First-principles data

Calculations on CsGdSiS₄ (P2₁2₁2₁) (T = 300 K) with r2SCAN+rVV10 yield a phonon thermal conductivity along the a axis of 0.99 W m⁻¹ K⁻¹, a phonon thermal conductivity along b of 1.5 W m⁻¹ K⁻¹ and a LTC along the c-axis of 0.53 W m⁻¹ K⁻¹.
With r2SCAN+rVV10, we obtain for SrAl₂Te₄ (P4/nbm) (T = 300 K) a κL of 2.1 W m⁻¹ K⁻¹, a lattice thermal conductivity without isotope scattering of 2.1 W m⁻¹ K⁻¹, a lattice thermal conductivity κL for 100 nm grains of 1.5 W m⁻¹ K⁻¹, a lattice contribution to the thermal diffusivity of 1.8 mm²/s, a CV of 1.18 MJ/(m³ K) and an anharmonic linewidth/frequency (heat-capacity-weighted, %) of 1.2.
Calculations on ZnP3 (Pmmn) (at 300 K) with r2SCAN meta-GGA (remark: metallic, and in good metals electrons carry most of the heat; the lattice part leaves out scattering by electrons, so may be too high) yield a κL of 13 W m⁻¹ K⁻¹, a lattice thermal conductivity without isotope scattering of 14 W m⁻¹ K⁻¹, a lattice thermal conductivity κL for 100 nm grains of 6.7 W m⁻¹ K⁻¹, a lattice contribution to the thermal diffusivity of 6.8 mm²/s, a CV of 1.93 MJ/(m³ K) and an anharmonic linewidth/frequency (heat-capacity-weighted, %) of 1.2.
Calculations on VSe₅ (Cmcm) (T = 300 K) with r2SCAN+rVV10 (remark: metallic, and in good metals electrons carry most of the heat; the lattice part leaves out scattering by electrons, so may be too high) yield a κL of 4.5 W m⁻¹ K⁻¹, a lattice thermal conductivity without isotope scattering of 4.6 W m⁻¹ K⁻¹, a lattice thermal conductivity κL for 100 nm grains of 3.4 W m⁻¹ K⁻¹, a lattice contribution to the thermal diffusivity of 2.7 mm²/s, a CV of 1.64 MJ/(m³ K) and an anharmonic linewidth/frequency (heat-capacity-weighted, %) of 1.8.
Calculations on Mo₂Se₃S (P3m1) (T = 300 K) with r2SCAN+rVV10 yield a κL of 39 W m⁻¹ K⁻¹, a lattice thermal conductivity without isotope scattering of 43 W m⁻¹ K⁻¹, a lattice thermal conductivity κL for 100 nm grains of 16 W m⁻¹ K⁻¹, a lattice contribution to the thermal diffusivity of 21 mm²/s, a CV of 1.86 MJ/(m³ K) and an anharmonic linewidth/frequency (heat-capacity-weighted, %) of 0.27.
Calculations on MnHfSb₂O₈ (Cmmm) (T = 300 K) with r2SCAN+U yield a κL of 20 W m⁻¹ K⁻¹, a lattice thermal conductivity without isotope scattering of 20 W m⁻¹ K⁻¹, a lattice thermal conductivity κL for 100 nm grains of 11 W m⁻¹ K⁻¹, a lattice contribution to the thermal diffusivity of 7.7 mm²/s, a CV of 2.59 MJ/(m³ K) and an anharmonic linewidth/frequency (heat-capacity-weighted, %) of 1.1.
With r2SCAN+rVV10, we obtain for BaAu₂GeSe₂S₂ (C2) (T = 600 K) a κL of 0.60 W m⁻¹ K⁻¹, a lattice thermal conductivity without isotope scattering of 0.60 W m⁻¹ K⁻¹, a lattice thermal conductivity κL for 100 nm grains of 0.52 W m⁻¹ K⁻¹, a lattice contribution to the thermal diffusivity of 0.38 mm²/s, a CV of 1.56 MJ/(m³ K) and an anharmonic linewidth/frequency (heat-capacity-weighted, %) of 7.2.
With r2SCAN+U, we obtain for FeCrTeO₆ (P4₂nm) (T = 300 K) a κL of 25 W m⁻¹ K⁻¹, a lattice thermal conductivity without isotope scattering of 25 W m⁻¹ K⁻¹, a lattice thermal conductivity κL for 100 nm grains of 12 W m⁻¹ K⁻¹, a lattice contribution to the thermal diffusivity of 8.9 mm²/s, a CV of 2.80 MJ/(m³ K) and an anharmonic linewidth/frequency (heat-capacity-weighted, %) of 0.84.
With r2SCAN meta-GGA, we obtain for Ce3MgAlS7 (P63) (at 600 K) a phonon thermal conductivity along the a axis of 0.91 W m⁻¹ K⁻¹, a phonon thermal conductivity along b of 0.91 W m⁻¹ K⁻¹ and a LTC along the c-axis of 1.4 W m⁻¹ K⁻¹.
Calculations on HfTaO₃N (P2₁) (T = 300 K) with r2SCAN meta-GGA yield a κL of 13 W m⁻¹ K⁻¹, a lattice thermal conductivity without isotope scattering of 13 W m⁻¹ K⁻¹, a lattice thermal conductivity κL for 100 nm grains of 7.9 W m⁻¹ K⁻¹, a lattice contribution to the thermal diffusivity of 4.8 mm²/s, a CV of 2.72 MJ/(m³ K) and an anharmonic linewidth/frequency (heat-capacity-weighted, %) of 1.2.
Calculations on TiTaV₂O₆ (P1) (T = 600 K) with r2SCAN+U yield a phonon thermal conductivity along the a axis of 5.1 W m⁻¹ K⁻¹, a phonon thermal conductivity along b of 5.3 W m⁻¹ K⁻¹ and a LTC along the c-axis of 6.0 W m⁻¹ K⁻¹.
With r2SCAN meta-GGA, we obtain for SrGa₄O₇ (C2/c) (T = 300 K) a phonon thermal conductivity along the a axis of 4.4 W m⁻¹ K⁻¹, a phonon thermal conductivity along b of 3.8 W m⁻¹ K⁻¹ and a LTC along the c-axis of 6.3 W m⁻¹ K⁻¹.
Calculations on MnFeSbO₆ (P4₂nm) (T = 300 K) with r2SCAN+U yield a κL of 25 W m⁻¹ K⁻¹, a lattice thermal conductivity without isotope scattering of 25 W m⁻¹ K⁻¹, a lattice thermal conductivity κL for 100 nm grains of 13 W m⁻¹ K⁻¹, a lattice contribution to the thermal diffusivity of 8.6 mm²/s, a CV of 2.86 MJ/(m³ K) and an anharmonic linewidth/frequency (heat-capacity-weighted, %) of 0.86.
With r2SCAN+U+rVV10, we obtain for VOBr (Pmmn) (at 600 K) a κL of 4.5 W m⁻¹ K⁻¹, a lattice thermal conductivity without isotope scattering of 4.5 W m⁻¹ K⁻¹, a lattice thermal conductivity κL for 100 nm grains of 3.6 W m⁻¹ K⁻¹, a lattice contribution to the thermal diffusivity of 2.1 mm²/s, a CV of 2.19 MJ/(m³ K) and an anharmonic linewidth/frequency (heat-capacity-weighted, %) of 3.7.
With r2SCAN meta-GGA, we obtain for CsPr(SO4)2 (Pnna) (at 300 K) a κL of 0.90 W m⁻¹ K⁻¹, a lattice thermal conductivity without isotope scattering of 0.90 W m⁻¹ K⁻¹, a lattice thermal conductivity κL for 100 nm grains of 0.82 W m⁻¹ K⁻¹, a lattice contribution to the thermal diffusivity of 0.51 mm²/s, a CV of 1.78 MJ/(m³ K) and an anharmonic linewidth/frequency (heat-capacity-weighted, %) of 3.6.
With r2SCAN meta-GGA, we obtain for calcium zinc oxysulfide (P6₃mc) (T = 300 K) a κL of 7.1 W m⁻¹ K⁻¹, a lattice thermal conductivity without isotope scattering of 7.2 W m⁻¹ K⁻¹, a lattice thermal conductivity κL for 100 nm grains of 4.8 W m⁻¹ K⁻¹, a lattice contribution to the thermal diffusivity of 3.4 mm²/s, a CV of 2.08 MJ/(m³ K) and an anharmonic linewidth/frequency (heat-capacity-weighted, %) of 1.7.
With r2SCAN+rVV10, we obtain for B₂S₂O₉ (C2) (T = 300 K) a phonon thermal conductivity along the a axis of 17 W m⁻¹ K⁻¹, a phonon thermal conductivity along b of 16 W m⁻¹ K⁻¹ and a LTC along the c-axis of 2.8 W m⁻¹ K⁻¹.
Calculations on SrLaON (Pmma) (T = 300 K) with r2SCAN meta-GGA yield a κL of 11 W m⁻¹ K⁻¹, a lattice thermal conductivity without isotope scattering of 11 W m⁻¹ K⁻¹, a lattice thermal conductivity κL for 100 nm grains of 6.0 W m⁻¹ K⁻¹, a lattice contribution to the thermal diffusivity of 6.0 mm²/s, a CV of 1.77 MJ/(m³ K) and an anharmonic linewidth/frequency (heat-capacity-weighted, %) of 2.6.
Calculations on Hf₂ZrNi₄As₄ (Pm) (T = 600 K) with r2SCAN meta-GGA (remark: metallic, and in good metals electrons carry most of the heat; the lattice part leaves out scattering by electrons, so may be too high) yield a κL of 2.1 W m⁻¹ K⁻¹, a lattice thermal conductivity without isotope scattering of 2.1 W m⁻¹ K⁻¹, a lattice thermal conductivity κL for 100 nm grains of 1.7 W m⁻¹ K⁻¹, a lattice contribution to the thermal diffusivity of 0.83 mm²/s, a CV of 2.56 MJ/(m³ K) and an anharmonic linewidth/frequency (heat-capacity-weighted, %) of 2.8.
With r2SCAN+rVV10, we obtain for MgZnSe2 (Pmn21) (at 300 K) a phonon thermal conductivity along the a axis of 14 W m⁻¹ K⁻¹, a phonon thermal conductivity along b of 11 W m⁻¹ K⁻¹ and a LTC along the c-axis of 12 W m⁻¹ K⁻¹.
Calculations on Mg₆CoMnO₈ (P4/mmm) (T = 600 K) with r2SCAN+U yield a κL of 12 W m⁻¹ K⁻¹, a lattice thermal conductivity without isotope scattering of 12 W m⁻¹ K⁻¹, a lattice thermal conductivity κL for 100 nm grains of 7.2 W m⁻¹ K⁻¹, a lattice contribution to the thermal diffusivity of 2.9 mm²/s, a CV of 4.03 MJ/(m³ K) and an anharmonic linewidth/frequency (heat-capacity-weighted, %) of 3.0.
Calculations on NaAcS₂ (I4₁/amd) (T = 300 K) with r2SCAN+rVV10 yield a κL of 2.1 W m⁻¹ K⁻¹, a lattice thermal conductivity without isotope scattering of 2.1 W m⁻¹ K⁻¹, a lattice thermal conductivity κL for 100 nm grains of 1.3 W m⁻¹ K⁻¹, a lattice contribution to the thermal diffusivity of 1.5 mm²/s, a CV of 1.44 MJ/(m³ K) and an anharmonic linewidth/frequency (heat-capacity-weighted, %) of 6.0.
Calculations on ErPO4 (I41/amd) (at 600 K) with r2SCAN meta-GGA yield a phonon thermal conductivity along the a axis of 7.0 W m⁻¹ K⁻¹, a phonon thermal conductivity along b of 7.0 W m⁻¹ K⁻¹ and a LTC along the c-axis of 9.2 W m⁻¹ K⁻¹.
Calculations on SrCu2O3 (Cmmm) (at 300 K) with r2SCAN meta-GGA yield a κL of 8.2 W m⁻¹ K⁻¹, a lattice thermal conductivity without isotope scattering of 8.2 W m⁻¹ K⁻¹, a lattice thermal conductivity κL for 100 nm grains of 5.7 W m⁻¹ K⁻¹, a lattice contribution to the thermal diffusivity of 3.1 mm²/s, a CV of 2.62 MJ/(m³ K) and an anharmonic linewidth/frequency (heat-capacity-weighted, %) of 2.4.